{"compound": "PrDyYb2S6", "space_group": "P2_1/m", "method": "r2SCAN+rVV10", "remark": "4f levels left out", "density of states at the Fermi level [per eV per atom]": 0.48, "unrenormalised electronic heat capacity coefficient [mJ/(mol K²)]": 11.4, "density ρ [g/cc]": 6.07, "total magnetic moment without the 4f contributions of Pr and Dy [μB per formula unit]": 0.00, "formation enthalpy with spin-orbit coupling [eV atom⁻¹]": -2.269}
{"compound": "ZrIr glass (atomic ratio Zr:Ir = 74:26)", "method": "r2SCAN", "remark": "a learned potential made the glass", "density of states at the Fermi level [per eV per atom]": 0.95, "band-structure Sommerfeld coefficient γ_band [×10⁻⁴ k_B/K per atom]": 2.6}